CrPt$_{3}$ (I4/mmm, No. 139) / HSE06 hybrid DFT / N(E) within ~0.4 eV of E$_{F}$: 0.743 states/eV per atom / maximum local spin moment: 3.431 Bohr magnetons [expt.: CrPt3 (Pm-3m): ordered moment 2.22 μB (for Cr, 300 K, ordered alloy)]
Sr$_{2}$CaAgN (P4/mmm, No. 123) / r²SCAN+rVV10 / Re ε$_{r}$ at 633 nm wavelength: 2.7 / Im(ε) at 633 nm: 3.8
Pt$_{5}$Cu$_{2}$Ge (Pbam, No. 55) / r2SCAN meta-GGA / atomic volume: 14.3 A^3/atom
NbPd$_{6}$Al (P4/mmm, No. 123) / r2SCAN meta-GGA / average net Bader charge per Nb atom: 1.54 e / average net Bader charge per Pd atom: -0.52 e / average net Bader charge per Al atom: 1.61 e
VIrGe (F$\bar{4}$3m, No. 216) / r2SCAN meta-GGA / clamped-ion dielectric permittivity ε(∞): 25.4 / vibrational part of the static dielectric constant: 13.5 / refractive index (RI): 5.04 / birefringence magnitude: 0.000 / normal-incidence reflectance below the band gap: 0.447 / electronic dipole polarizability: 10.4 Å³ per formula unit
YTaSn (P4/nmm, No. 129) / r2SCAN meta-GGA / atomic volume: 23.8 A^3/atom
Co$_{2}$BeB (P$\bar{6}$m2, No. 187) / r2SCAN meta-GGA / max. atomic moment: 0.95 Bohr magnetons / saturation magnetic polarisation J$_{s}$: 0.56 T / absolute DOS spin polarization at E$_{F}$: 7 % / energy by which FM order is favored over the best competing order: 14 meV per magnetic atom
MgSiAsP (Cc, No. 9) / r2SCAN meta-GGA / m$_{h}$* (17° from c*): 0.31 m_0 / effective hole mass parallel to b: 0.62 m_0 / effective mass of holes at 17° to the a-axis: 0.65 m_0
In$_{7}$Al (Fm$\bar{3}$m, No. 225) / r2SCAN meta-GGA / ε″ (interband, 0.5 eV): 72 / ε″ (interband, 0.75 eV): 29 / ε″ (interband, 1 eV): 23 / ε″ (interband, 1.25 eV): 37 / ε″ (interband, 1.5 eV): 44 / ε″ (interband, 2 eV): 13
Y$_{2}$(CN$_{2}$)$_{3}$ (yttrium cyanamide) (C2/m, No. 12) / r²SCAN+SOC / SOC-corrected r2SCAN band gap: 2.78 eV
TaS$_{3}$ (tantalum trisulphide) (P2$_{1}$/m, No. 11) / HSE06 hybrid DFT / theoretical band gap energy E$_{g}$ of the free-standing monolayer: 0.77 eV
Ag$_{2}$InGaTe$_{4}$ (I$\bar{4}$, No. 82) / HSE06+SOC / ratio of a-axis electrical conductivity to relaxation time at 600 K without doping: 0.00031 ×10¹⁸ per Ω m s / ratio of a-axis electrical conductivity to relaxation time at 900 K without doping: 0.012 ×10¹⁸ per Ω m s / undoped electrical conductivity over relaxation time along the c axis at 600 K: 0.00032 ×10¹⁸ per Ω m s / undoped electrical conductivity over relaxation time along the c axis at 900 K: 0.012 ×10¹⁸ per Ω m s